Ba2CoO4 (Pnma); r²SCAN+U; magnetic moment: 0.00 μB/atom